{"compound": "Ba2SrUO6", "space_group": "P2_1/c", "method": "r2SCAN shifted to the HSE06 gap + SOC", "onset of direct absorption at 1 per μm [eV]": 4.47, "computed onset above band gap [eV]": 0.64, "onset of direct absorption at 10 per μm [eV]": 5.47, "direct absorption at 589 nm [per μm]": 0.00, "efficiency of an ideal solar cell 0.5 μm thick by direct absorption [%]": 0.0}
{"compound": "BaThN2", "space_group": "P6_3/mmc", "method": "r²SCAN", "mean Bader basin volume (Ba) [Å³]": 25.0, "mean Bader basin volume (Th) [Å³]": 19.5, "mean Bader basin volume (N) [Å³]": 17.1}